Calculated properties

| Crystal | Space group | Theory | Result |
|---|---|---|---|
| Ca3Ge(SO4)2(OH)6·3H2O | P63/mmc | r²SCAN | C11 84.7 GPa; C12 33.5 GPa; C13 37.5 GPa; C33 139 GPa; C44 34.2 GPa |
| GaAg | Pnma | r²SCAN | C44 43.1 GPa; C55 11.1 GPa; C66 35.3 GPa |
| Au2NiGeO4 | P2/m | r²SCAN+U | C44 27.2 GPa; C55 29.3 GPa; C66 82.5 GPa; C15 -2.3 GPa; C25 -1.7 GPa; C35 -7.0 GPa |
| GaInS3 | Cmc21 | r²SCAN+rVV10 | C44 3.7 GPa; C55 32.6 GPa; C66 15.9 GPa |